DFT results

Within r2SCAN+rVV10, GdInI in P-3m1 is found to have an electron density of states mass of 1.5 m_e, an effective density of conduction states at 300 K of 4.5e+19 per cm³, a distance to the next conduction band of its spin of 0.11 eV, a hole mass of 0.87 m_e, a hole density of states mass of 1.1 m_e and an effective density of valence states at 300 K of 3e+19 per cm³.

TiCo2Zn in Fm-3m was studied in r2SCAN meta-GGA, where its unscreened plasma energy of free electrons equals 3.57 eV, its lowest plasmon equals 15.53 eV, its sunlight absorbed by an opaque piece equals 44 %, its daylight through a 10 nm film equals 19 % and its mean interband ε2 from 800 to 2500 nm equals 28.

Within r2SCAN+U, Na9U3Si4O20F2 in P2/m is found to have an elastic constant (C11) of 144 GPa, an elastic constant (C12) of 70.1 GPa, an elastic constant (C13) of 26.3 GPa, an elastic constant (C22) of 151 GPa, an elastic constant (C23) of 29.3 GPa and an elastic constant (C33) of 111 GPa.

Within DFT (PBEsol), MnFeNi2B2 in P-42m is found to have a volume of 8.6 Å³ per atom.

Na2InGaTe4 in I-4 (at p = 8 GPa) was studied in DFT (PBEsol), where its lowest optical phonon at the zone centre (negative if imaginary) equals 28.14 cm⁻¹.

Within rMS-RPBEl, RbBrF6 in R-3m is found to have a theoretical smallest direct gap of 4.108 eV.

Within r2SCAN+rVV10, Y6Bi3As2Te in C2/m is found to have a states at the Fermi level of 0.20 per eV per atom.

Al2Ge in P63/mmc was studied in HSE06+D3(BJ), where its formation energy equals 0.27 eV per atom.

the full-Heusler Co2MnSi(100) surface was studied in r2SCAN meta-GGA, where its surface energy equals 2.63 J/m².

Within r2SCAN meta-GGA, LaPdZn2Ga in Imm2 is found to have a plasma frequency of 4.32 eV, a rms Fermi velocity of 5.07 ×10⁵ m/s, a resistivity times mean free path of 15.2 ×10⁻¹⁶ Ω m², a lowest plasma frequency of 4.12 eV, a highest plasma frequency of 4.49 eV and a resistivity times mean free path along best axis of 13.5 ×10⁻¹⁶ Ω m².

Within r2SCAN meta-GGA, MgZn6Ga8 in R-3 is found to have a nearest neighbours (Zn–Ga) of 2.58 Å and a nearest neighbours (Mg–Zn) of 2.86 Å.

Within r2SCAN meta-GGA, Zr2V2C3 in C2/m is found to have an absorption of a small sphere in water (400 to 700 nm) of 16 μm²/μm³ and an absorption of a small sphere in water (700 to 1350 nm) of 5.7 μm²/μm³.

CoAl2 in Fddd (at the lattice parameters of CoCd2) was studied in r2SCAN meta-GGA, where its net magnetic moment equals 0.42 μB per atom.

Within r2SCAN+rVV10, KI4 in P1 is found to have a plasma frequency of 4.38 eV, a rms Fermi velocity of 14.6 ×10⁵ m/s, a resistivity times mean free path of 37.5 ×10⁻¹⁶ Ω m², a lowest plasma frequency of 0.10 eV, a highest plasma frequency of 6.87 eV and a resistivity times mean free path along best axis of 15.4 ×10⁻¹⁶ Ω m².

SrHf(BO3)2 in R-3 was studied in r2SCAN meta-GGA, where its strongest infrared line equals 1228 cm-1, its strongest infrared line's intensity equals 6626 km/mol, its total infrared intensity equals 9958 km/mol and its highest polar longitudinal frequency equals 1401 cm-1.

Within HSE06 hybrid DFT, Al2Ga2Sb3P in Cmm2 is found to have a hole mass (harmonic mean over directions) of 0.168 m_e and an energy of mixing from Ga4Sb3P and Al4Sb3P in the P-43m structure of 2.826 meV/atom.

Within optB86b-vdW, Hf3RhFe2Al3 in P-62m (remark: doubtful: it includes the strain energy of another functional's geometry) is found to have a formation energy of -0.57 eV per atom.

Within r2SCAN+rVV10, BaAgScSe3 in P2_1/m (remark: without LO-TO splitting) is found to have a highest zone-center phonon frequency of 251 cm⁻¹.

A N-for-Te substitution in AgZn2InTe4 in I-42m was studied in r2SCAN+rVV10 with HSE06 band edges, where its transition level above valence band (0/-1) equals 0.05 eV and its transition level below conduction band (0/-1) equals 1.48 eV.

Measurements on RbHSeO4 (P1) find a density of 3.38 g/cm³ (III, triclinic, 298 K, X-ray). Within r2SCAN meta-GGA, RbHSeO4 in P1 is found to have an energy above hull of 0.0 meV/atom, a cohesive energy of 3.62 eV/atom and a density of 3.39 g/cm³.

Within r2SCAN+U+rVV10, FrVCl3 in P6_3/mmc is found to have a field gradient Vzz (Fr) of 7.47 ×10²¹ V/m², a field gradient's asymmetry (Fr) of 0.00, a field gradient Vzz (V) of -0.29 ×10²¹ V/m², a field gradient's asymmetry (V) of 0.00, a quadrupole coupling size (V) of 0.363 MHz and a highest NQR line (V) of 0.078 MHz.

NbPd5Zn in P4/mmm was studied in r2SCAN meta-GGA, where its states at the Fermi level per eV per atom of its element (Nb 4d) equals 0.45, its states at the Fermi level per eV per atom of its element (Pd 4d) equals 0.075 and its states at the Fermi level per eV per atom of its element (Zn 3d) equals 0.005.

Rb2CaMgH6 in P4/mmm was studied in r2SCAN+U ΔSCF, scaled to measurement, where its estimated energy of Ce³⁺'s lowest 4f-5d absorption equals 2.19 eV.

K6MgO4 in P6_3mc was studied in HSE06 hybrid DFT, where its theoretical least direct gap equals 3.14 eV and its theoretical band gap with spin-orbit coupling equals 3.14 eV.